Computed values

With r2SCAN, we obtain for Y3Ge2Se (space group Immm) a formation energy relative to the convex hull of 62 meV atom⁻¹, a cohesive energy of 5.13 eV per atom, a total DOS at the Fermi energy of 0.42 per eV per atom, a Sommerfeld constant without mass enhancement of 6.00 mJ/(mol K²) and a volumetric mass density of 5.44 g cm⁻³.
Calculations on Ti2Se (space group Pnma) with r2SCAN yield a formation energy relative to the convex hull of 6 meV atom⁻¹, a cohesive energy of 4.89 eV per atom, a total DOS at the Fermi energy of 0.70 per eV per atom, a Sommerfeld constant without mass enhancement of 4.95 mJ/(mol K²) and a volumetric mass density of 5.96 g cm⁻³.
With r2SCAN, we obtain for Hf4VSn (space group C2/c) a formation energy relative to the convex hull of 115 meV atom⁻¹, a cohesive energy of 5.65 eV per atom, a total DOS at the Fermi energy of 0.99 per eV per atom, a Sommerfeld constant without mass enhancement of 14.04 mJ/(mol K²), a volumetric mass density of 11.48 g cm⁻³ and a formation energy with SOC of -0.093 eV per atom.
Calculations on Y5BiSb4 (space group R-3m) with r²SCAN+rVV10 yield a formation energy relative to the convex hull of 0.0 meV atom⁻¹, a cohesive energy of 4.90 eV per atom, a total DOS at the Fermi energy of 0.12 per eV per atom, a Sommerfeld constant without mass enhancement of 2.9 mJ/(mol K²), a volumetric mass density of 6.34 g cm⁻³ and a formation energy with SOC of -1.352 eV per atom.
With r2SCAN, we obtain for Hf3Ti2Al (space group Cmmm) a formation energy relative to the convex hull of 59 meV atom⁻¹, a cohesive energy of 5.47 eV per atom, a total DOS at the Fermi energy of 0.79 per eV per atom, a Sommerfeld constant without mass enhancement of 11.10 mJ/(mol K²), a volumetric mass density of 9.27 g cm⁻³ and a formation energy with SOC of -0.135 eV per atom.
Calculations on LiCoAs (space group P4/nmm) with r2SCAN yield a formation energy relative to the convex hull of 0.0 meV atom⁻¹, a total DOS at the Fermi energy of 0.54 per eV per atom, a Sommerfeld constant without mass enhancement of 3.78 mJ/(mol K²) and a volumetric mass density of 5.43 g cm⁻³.
With r2SCAN, we obtain for CoGe3 (space group I41/acd) a formation energy relative to the convex hull of 140 meV atom⁻¹, a cohesive energy of 4.00 eV per atom, a total DOS at the Fermi energy of 0.37 per eV per atom, a Sommerfeld constant without mass enhancement of 3.52 mJ/(mol K²) and a volumetric mass density of 7.42 g cm⁻³.
Calculations on ScZr3 (space group Imm2) with r2SCAN yield a formation energy relative to the convex hull of 19 meV atom⁻¹, a cohesive energy of 5.27 eV per atom, a total DOS at the Fermi energy of 0.77 per eV per atom, a Sommerfeld constant without mass enhancement of 7.24 mJ/(mol K²) and a volumetric mass density of 5.60 g cm⁻³.
Calculations on Ag2Au5Zn2In (space group P4/mbm) with r2SCAN yield a formation energy relative to the convex hull of 68 meV atom⁻¹, a cohesive energy of 2.94 eV per atom, a total DOS at the Fermi energy of 0.28 per eV per atom, a Sommerfeld constant without mass enhancement of 6.6 mJ/(mol K²), a volumetric mass density of 13.43 g cm⁻³ and a formation energy with SOC of -0.120 eV per atom.
With r2SCAN, we obtain for Ca2Pd2Ge (space group Fdd2) a formation energy relative to the convex hull of 0.0 meV atom⁻¹, a cohesive energy of 4.07 eV per atom, a total DOS at the Fermi energy of 0.23 per eV per atom, a Sommerfeld constant without mass enhancement of 2.70 mJ/(mol K²) and a volumetric mass density of 5.67 g cm⁻³.
With r2SCAN, we obtain for ZnIn2Ga2 (space group R-3m) a formation energy relative to the convex hull of 135 meV atom⁻¹, a cohesive energy of 2.26 eV per atom, a total DOS at the Fermi energy of 0.40 per eV per atom, a Sommerfeld constant without mass enhancement of 4.75 mJ/(mol K²) and a volumetric mass density of 6.84 g cm⁻³.
With r2SCAN, we obtain for Nd2Pd3Ge5 (space group Ibam) a formation energy relative to the convex hull of 0.0 meV atom⁻¹, a total DOS at the Fermi energy of 0.29 per eV per atom, a Sommerfeld constant without mass enhancement of 6.9 mJ/(mol K²) and a volumetric mass density of 8.46 g cm⁻³. As measured, it has a density of 8.601 g/cm³ (U2Co3Si5 type, single crystal, X-ray density, single-crystal X-ray diffraction).